[EAM (force field)] tetragonal ZrCo2Al intermetallic (P4/mmm), P4/mmm configuration, 33% heteroatomic pairs: relative energy vs. Fm-3m ordering = -33.86 meV/atom